{"compound": "Hg2CdZnSe4", "space_group": "I-42m", "system": "temperature: 300", "method": "r²SCAN+rVV10", "lattice thermal conductivity along the most conductive direction at room temperature (BTE, r2SCAN) [W/mK]": 0.81, "lattice contribution to the thermal conductivity at room temperature (directional average, single isotope per element, r2SCAN + BTE) [W/mK]": 0.71, "four-phonon contribution to the total scattering rate of heat-carrying phonons at room temperature (dispersion-corrected r2SCAN) [%]": 44, "phonon mean free path at 50% cumulative lattice thermal conductivity at room temperature (BTE, r2SCAN) [nm]": 5.7, "r2SCAN-BTE κ_l ∥ a at room temperature [W/mK]": 0.81, "lattice thermal conductivity along the b axis at room temperature (BTE, r2SCAN) [W/mK]": 0.81}
{"compound": "CdZnTeS", "space_group": "Pmm2", "system": "temperature: 300", "method": "DFT (r2SCAN)", "lattice thermal conductivity along the most conductive direction at room temperature (BTE, r2SCAN) [W/mK]": 7.59, "lattice contribution to the thermal conductivity at room temperature (directional average, single isotope per element, r2SCAN + BTE) [W/mK]": 7.04, "four-phonon scattering rate of heat-carrying phonons normalized to their total rate at room temperature (Boltzmann equation, r2SCAN functional) [%]": 24.5, "phonon mean free path at 50% cumulative lattice thermal conductivity at room temperature (BTE, r2SCAN) [nm]": 100.9, "r2SCAN-BTE κ_l ∥ a at room temperature [W/mK]": 7.34, "lattice thermal conductivity along the b axis at room temperature (BTE, r2SCAN) [W/mK]": 7.59}
{"compound": "defect chalcopyrite CdIn2Se4", "space_group": "I-4", "method": "r²SCAN+rVV10", "lattice thermal conductivity along the most conductive direction at room temperature (BTE, r2SCAN) [W/mK]": 4.23}
{"compound": "Ca2SeBr2", "space_group": "P-3m1", "method": "r²SCAN+rVV10", "lattice thermal conductivity along the most conductive direction at room temperature (BTE, r2SCAN) [W/mK]": 5.35}
{"compound": "Mn2Al", "space_group": "I4/mmm", "system": "temperature: 300", "method": "DFT (r2SCAN)", "remark": "without scattering by electrons or spins; metallic, and in good metals electrons carry most of the heat; the lattice part leaves out scattering by electrons, so may be too high", "lattice thermal conductivity along the most conductive direction at room temperature (BTE, r2SCAN) [W/mK]": 21.96, "lattice contribution to the thermal conductivity at room temperature (directional average, single isotope per element, r2SCAN + BTE) [W/mK]": 19.60, "r2SCAN-BTE κ_l ∥ a at room temperature [W/mK]": 21.96, "lattice thermal conductivity along the b axis at room temperature (BTE, r2SCAN) [W/mK]": 21.96, "κ_L along c at room temperature (r2SCAN-BTE) [W/mK]": 14.88}
{"compound": "Ca3AlN3", "space_group": "P21/c", "method": "DFT (r2SCAN)", "lattice thermal conductivity along the most conductive direction at room temperature (BTE, r2SCAN) [W/mK]": 3.51}
{"compound": "TlBaIO6", "space_group": "P312", "method": "DFT (r2SCAN)", "lattice thermal conductivity along the most conductive direction at room temperature (BTE, r2SCAN) [W/mK]": 2.32}
{"compound": "ordered Sc0.5Al0.5N", "space_group": "Pna21", "method": "DFT (r2SCAN)", "lattice thermal conductivity along the most conductive direction at room temperature (BTE, r2SCAN) [W/mK]": 43.20}
{"compound": "SrCd2O3", "space_group": "Cmcm", "method": "DFT (r2SCAN)", "lattice thermal conductivity along the most conductive direction at room temperature (BTE, r2SCAN) [W/mK]": 8.36}
{"compound": "MgZnTeSe", "space_group": "R3m", "method": "DFT (r2SCAN)", "lattice thermal conductivity along the most conductive direction at room temperature (BTE, r2SCAN) [W/mK]": 15.27, "lattice thermal conductivity enhancement on isotopic purification at room temperature (r2SCAN) [%]": 5.36}
{"compound": "Rb2Na2Sn2Sb2BrCl", "space_group": "P-3m1", "method": "r²SCAN+rVV10", "lattice thermal conductivity along the most conductive direction at room temperature (BTE, r2SCAN) [W/mK]": 1.48}
{"compound": "MgHgTe2", "space_group": "R3m", "method": "r²SCAN+rVV10", "lattice thermal conductivity along the most conductive direction at room temperature (BTE, r2SCAN) [W/mK]": 1.77}
{"compound": "ZrIBr", "space_group": "Pnnm", "system": "temperature: 300", "method": "r²SCAN+rVV10", "lattice thermal conductivity along the most conductive direction at room temperature (BTE, r2SCAN) [W/mK]": 12.98, "lattice contribution to the thermal conductivity at room temperature (directional average, single isotope per element, r2SCAN + BTE) [W/mK]": 8.21, "four-phonon scattering rate of heat-carrying phonons normalized to their total rate at room temperature (Boltzmann equation, r2SCAN functional) [%]": 3.3, "phonon mean free path at 50% cumulative lattice thermal conductivity at room temperature (BTE, r2SCAN) [nm]": 71.3, "r2SCAN-BTE κ_l ∥ a at room temperature [W/mK]": 10.47, "lattice thermal conductivity along the b axis at room temperature (BTE, r2SCAN) [W/mK]": 1.00}
{"compound": "In7AlP8", "space_group": "F-43m", "system": "temperature: 300, grain: 1", "method": "r²SCAN+rVV10", "lattice thermal conductivity along the most conductive direction at room temperature (BTE, r2SCAN) [W/mK]": 35.75, "lattice contribution to the thermal conductivity at room temperature (directional average, single isotope per element, r2SCAN + BTE) [W/mK]": 35.98, "four-phonon scattering rate of heat-carrying phonons normalized to their total rate at room temperature (Boltzmann equation, r2SCAN functional) [%]": 18.4, "phonon mean free path at 50% cumulative lattice thermal conductivity at room temperature (BTE, r2SCAN) [nm]": 488.4, "r2SCAN-BTE κ_l ∥ a at room temperature [W/mK]": 35.75, "lattice thermal conductivity along the b axis at room temperature (BTE, r2SCAN) [W/mK]": 35.75}
{"compound": "ScSbO4", "space_group": "P21/c", "method": "DFT (r2SCAN)", "lattice thermal conductivity along the most conductive direction at room temperature (BTE, r2SCAN) [W/mK]": 24.00, "r2SCAN lattice thermal conductivity to linear CTE ratio κ_L/α at room temperature [MW/m]": 5.44}
{"compound": "marcasite-type RuTe2", "space_group": "Pnnm", "system": "temperature: 300", "method": "DFT (r2SCAN)", "lattice thermal conductivity along the most conductive direction at room temperature (BTE, r2SCAN) [W/mK]": 26.45, "lattice contribution to the thermal conductivity at room temperature (directional average, single isotope per element, r2SCAN + BTE) [W/mK]": 26.90, "four-phonon scattering rate of heat-carrying phonons normalized to their total rate at room temperature (Boltzmann equation, r2SCAN functional) [%]": 4.2, "phonon mean free path at 50% cumulative lattice thermal conductivity at room temperature (BTE, r2SCAN) [nm]": 72.6, "r2SCAN-BTE κ_l ∥ a at room temperature [W/mK]": 22.56, "lattice thermal conductivity along the b axis at room temperature (BTE, r2SCAN) [W/mK]": 21.11}
{"compound": "BaSiO3", "space_group": "P-1", "method": "DFT (r2SCAN)", "lattice thermal conductivity along the most conductive direction at room temperature (BTE, r2SCAN) [W/mK]": 1.50}
{"compound": "half-Heusler TaPtGa", "system": "temperature: 300", "method": "DFT (r2SCAN)", "lattice thermal conductivity along the most conductive direction at room temperature (BTE, r2SCAN) [W/mK]": 30.41, "lattice contribution to the thermal conductivity at room temperature (directional average, single isotope per element, r2SCAN + BTE) [W/mK]": 30.89, "four-phonon scattering rate of heat-carrying phonons normalized to their total rate at room temperature (Boltzmann equation, r2SCAN functional) [%]": 5.0, "phonon mean free path at 50% cumulative lattice thermal conductivity at room temperature (BTE, r2SCAN) [nm]": 86.6, "r2SCAN-BTE κ_l ∥ a at room temperature [W/mK]": 30.41, "lattice thermal conductivity along the b axis at room temperature (BTE, r2SCAN) [W/mK]": 30.41}
{"compound": "ordered HgSe0.25S0.75", "space_group": "P3221", "system": "temperature: 300", "method": "r²SCAN+rVV10", "lattice thermal conductivity along the most conductive direction at room temperature (BTE, r2SCAN) [W/mK]": 1.12, "lattice contribution to the thermal conductivity at room temperature (directional average, single isotope per element, r2SCAN + BTE) [W/mK]": 0.85, "four-phonon scattering rate of heat-carrying phonons normalized to their total rate at room temperature (Boltzmann equation, r2SCAN functional) [%]": 17.3, "phonon mean free path at 50% cumulative lattice thermal conductivity at room temperature (BTE, r2SCAN) [nm]": 19.6}